Computed values

Quantum ESPRESSO (PBE) gives ZB-SiC of thickness 6 µm with 1 × 10¹⁶ dopants per cm³ (remark: an upper limit) a log10 tunneling leakage at breakdown of -20 A/cm².
Band-to-band tunnelling model with HSE06 gap and PBE momentum matrix elements predicts that cubic (3C) carbon 10 microns thick at a doping level of 1 x 10^16 cm^-3 (remark: an upper limit) has a log10 tunneling leakage at breakdown of -20 A/cm².